{"formula": "ZrRhPdCu", "sg": "Pmmm", "xc": "DFT-HSE06", "density of states within about 0.2 eV of the Fermi energy [states/eV per atom]": 0.168, "⟨v_F⟩ [10⁵ m/s]": 4.801}
{"formula": "B6 Ba7 O18 Sn1", "sg": "R-3", "xc": "DFT-r2SCAN", "frequency of the strongest IR mode [1/cm]": 1296, "IR intensity of the most intense mode [km/mol]": 6426, "IR intensity summed over all modes [km/mol]": 23581, "max. polar LO freq. [1/cm]": 1345}
{"formula": "Na3FeSn3S8", "sg": "R-3m", "xc": "DFT-r2SCAN", "magnetization M [Bohr magnetons per atom]": 0.00}
{"formula": "GdHoCu2O2Se2", "sg": "P4mm", "xc": "DFT-r2SCAN", "remark": "4f levels left out", "convex hull distance ΔE_hull [meV/atom]": 8, "crystallographic density D_x [g/cm³]": 8.09, "net magnetic moment excluding Ho 4f moments [μB per formula unit]": 0.00}